DFT results

Al1 Li1 O2 [P6₃/mmc]; MACE-MPA-0 (machine-learned potential); volume of the unit cell 80.44 Å³; number of atoms in the cell 8; volume per atom 10.06 Å³
Zr5Mn [C2/m]; r²SCAN; volume of the unit cell 260.3 Å³; number of atoms in the cell 12
famatinite Cu3SbS4 [I-42m]; PET-OMat-S (machine-learned potential); volume of the conventional unit cell (Z = 2) 317.5 Å³
MoRh2Cu [I4/mmm]; GGA-PBEsol (remark: doubtful: it relaxed to a cell whose proportions differ from the given one's by over 8%); unit cell volume (8 atoms) 107.2 Å³